1. CaRuSi (space group P4/nmm, no. 129): r²SCAN small-sphere absorption in water over the 400–700 nm range 19 μm²/μm³, small-sphere absorption in water over the 700–1350 nm range 6.6 μm²/μm³
2. CH5S (space group Cc, no. 9): r2SCAN+rVV10 small-sphere absorption in water over the 400–700 nm range 33 μm²/μm³, small-sphere absorption in water over the 700–1350 nm range 0.48 μm²/μm³
3. CaPt4Bi (space group F-43m, no. 216): r²SCAN small-sphere absorption in water over the 400–700 nm range 14 μm²/μm³, small-sphere absorption in water over the 700–1350 nm range 3.8 μm²/μm³
4. RhGeTe4 (space group C2/m): r2SCAN+rVV10 small-sphere absorption in water over the 400–700 nm range 14 μm²/μm³, small-sphere absorption in water over the 700–1350 nm range 3.6 μm²/μm³
5. TaPt3 (space group P21/m, no. 11): r²SCAN small-sphere absorption in water over the 400–700 nm range 6.9 μm²/μm³, small-sphere absorption in water over the 700–1350 nm range 3.6 μm²/μm³
6. Sc2Ni6C (space group Fm-3m, no. 225): r²SCAN small-sphere absorption in water over the 400–700 nm range 14 μm²/μm³, small-sphere absorption in water over the 700–1350 nm range 5.9 μm²/μm³
7. Co5Ni (space group P-62m, no. 189): r²SCAN small-sphere absorption in water over the 400–700 nm range 9.7 μm²/μm³, small-sphere absorption in water over the 700–1350 nm range 3.7 μm²/μm³
8. Mg2TiPt9 (space group P4/mmm, no. 123): r²SCAN small-sphere absorption in water over the 400–700 nm range 10 μm²/μm³, small-sphere absorption in water over the 700–1350 nm range 3.5 μm²/μm³